DFT results

r2SCAN run on YSc2Pt2In3 [Amm2] finished: interband ε_2 at 0.5 eV = 47, interband ε_2 at 0.75 eV = 33, interband ε_2 at 1 eV = 46, interband ε_2 at 1.25 eV = 40, interband ε_2 at 1.5 eV = 29, interband ε_2 at 2 eV = 19
r2SCAN+rVV10 run on CuInZrTe3 [No. 63] finished: interband ε_2 at 0.5 eV = 11, interband ε_2 at 0.75 eV = 12, interband ε_2 at 1 eV = 10, interband ε_2 at 1.25 eV = 10, interband ε_2 at 1.5 eV = 15, interband ε_2 at 2 eV = 20
r2SCAN run on Ag3ZnAl3 [R3m] finished: interband ε_2 at 3 eV = 11, interband ε_2 at 5 eV = 2.7
r2SCAN run on CaCo2Ga [R-3m] finished: interband ε_2 at 3 eV = 9.3, interband ε_2 at 5 eV = 4.0
r2SCAN run on ZrCu3Zn9 [C2/m] finished: interband ε_2 at 3 eV = 18, interband ε_2 at 5 eV = 7.0
r2SCAN run on Y3ZrAl8 [R3m] finished: interband ε_2 at 3 eV = 16, interband ε_2 at 5 eV = 8.3
r2SCAN run on Zr2PtGe2 [No. 127] finished: interband ε_2 at 3 eV = 15, interband ε_2 at 5 eV = 11
r2SCAN+rVV10 run on YbGa2Se4 [Cccm] finished: interband ε_2 at 0.5 eV = 6.2, interband ε_2 at 0.75 eV = 3.8, interband ε_2 at 1 eV = 2.1, interband ε_2 at 1.25 eV = 1.6, interband ε_2 at 1.5 eV = 1.1, interband ε_2 at 2 eV = 0.93
r2SCAN run on Pd2TiAl [No. 123] finished: interband ε_2 at 3 eV = 11, interband ε_2 at 5 eV = 8.1
r2SCAN run on PrMo2Si2C [No. 123] finished: interband ε_2 at 3 eV = 17, interband ε_2 at 5 eV = 9.5
r2SCAN run on Nb4GaB [No. 124] finished: interband ε_2 at 3 eV = 18, interband ε_2 at 5 eV = 12
r2SCAN run on V2Rh3Ir3 [No. 6] finished: interband ε_2 at 0.5 eV = 54, interband ε_2 at 0.75 eV = 44, interband ε_2 at 1 eV = 38, interband ε_2 at 1.25 eV = 48, interband ε_2 at 1.5 eV = 55, interband ε_2 at 2 eV = 60
r2SCAN run on TiNi6Zn [P4/mmm] finished: interband ε_2 at 3 eV = 15, interband ε_2 at 5 eV = 7.2
r2SCAN+rVV10 run on Ge2TeSe [Pm] finished: interband ε_2 at 0.5 eV = 4.0, interband ε_2 at 0.75 eV = 6.7, interband ε_2 at 1 eV = 16, interband ε_2 at 1.25 eV = 32, interband ε_2 at 1.5 eV = 41, interband ε_2 at 2 eV = 40
r2SCAN run on Zr2Ti2SbAs [No. 107] finished: interband ε_2 at 3 eV = 11, interband ε_2 at 5 eV = 9.8
r2SCAN run on Mn5SiC [No. 63] finished: interband ε_2 at 0.5 eV = 54, interband ε_2 at 0.75 eV = 44, interband ε_2 at 1 eV = 34, interband ε_2 at 1.25 eV = 33, interband ε_2 at 1.5 eV = 28, interband ε_2 at 2 eV = 22
r2SCAN run on V2Mo [No. 69] finished: interband ε_2 at 0.5 eV = 56, interband ε_2 at 0.75 eV = 36, interband ε_2 at 1 eV = 30, interband ε_2 at 1.25 eV = 28, interband ε_2 at 1.5 eV = 29, interband ε_2 at 2 eV = 27
r2SCAN run on Sr3Ir2Sn4 [No. 12] finished: interband ε_2 at 0.5 eV = 29, interband ε_2 at 0.75 eV = 27, interband ε_2 at 1 eV = 24, interband ε_2 at 1.25 eV = 19, interband ε_2 at 1.5 eV = 16, interband ε_2 at 2 eV = 15
r2SCAN run on Sc2IrGe [P21/m] finished: interband ε_2 at 3 eV = 14, interband ε_2 at 5 eV = 12
r2SCAN run on ZrRh2 [No. 194] finished: interband ε_2 at 0.5 eV = 40, interband ε_2 at 0.75 eV = 28, interband ε_2 at 1 eV = 22, interband ε_2 at 1.25 eV = 23, interband ε_2 at 1.5 eV = 22, interband ε_2 at 2 eV = 33
r2SCAN run on PdRhIrS4 [Imma] finished: interband ε_2 at 3 eV = 14, interband ε_2 at 5 eV = 6.2
r2SCAN run on Ti3MnRh2Ga3 [No. 189] finished: interband ε_2 at 0.5 eV = 28, interband ε_2 at 0.75 eV = 23, interband ε_2 at 1 eV = 18, interband ε_2 at 1.25 eV = 15, interband ε_2 at 1.5 eV = 19, interband ε_2 at 2 eV = 29
r2SCAN run on Zr3InN [Pmmm] finished: interband ε_2 at 0.5 eV = 37, interband ε_2 at 0.75 eV = 36, interband ε_2 at 1 eV = 29, interband ε_2 at 1.25 eV = 28, interband ε_2 at 1.5 eV = 23, interband ε_2 at 2 eV = 20
r2SCAN run on LaYPdPt [No. 38] finished: interband ε_2 at 3 eV = 12, interband ε_2 at 5 eV = 8.6
r2SCAN run on Ti2Nb3B6 [No. 65] finished: interband ε_2 at 0.5 eV = 55, interband ε_2 at 0.75 eV = 46, interband ε_2 at 1 eV = 36, interband ε_2 at 1.25 eV = 30, interband ε_2 at 1.5 eV = 26, interband ε_2 at 2 eV = 19
r2SCAN run on Li3Ir2Ga3 [No. 160] finished: interband ε_2 at 3 eV = 8.9, interband ε_2 at 5 eV = 4.6
r2SCAN run on Y2MgFeC [P4/mmm] finished: interband ε_2 at 3 eV = 11, interband ε_2 at 5 eV = 5.2
r2SCAN run on NiCuSb4 [No. 14] finished: interband ε_2 at 3 eV = 17, interband ε_2 at 5 eV = 5.3
r2SCAN run on Cu2AuSi [No. 25] finished: interband ε_2 at 3 eV = 12, interband ε_2 at 5 eV = 7.0
r2SCAN run on RhPt2Zn [No. 123] finished: interband ε_2 at 3 eV = 11, interband ε_2 at 5 eV = 5.3
r2SCAN run on SrLaPd4Sn2 [No. 187] finished: interband ε_2 at 0.5 eV = 32, interband ε_2 at 0.75 eV = 24, interband ε_2 at 1 eV = 10, interband ε_2 at 1.25 eV = 6.4, interband ε_2 at 1.5 eV = 7.0, interband ε_2 at 2 eV = 6.1
r2SCAN run on TiV2Pt [No. 131] finished: interband ε_2 at 0.5 eV = 95, interband ε_2 at 0.75 eV = 69, interband ε_2 at 1 eV = 54, interband ε_2 at 1.25 eV = 56, interband ε_2 at 1.5 eV = 52, interband ε_2 at 2 eV = 32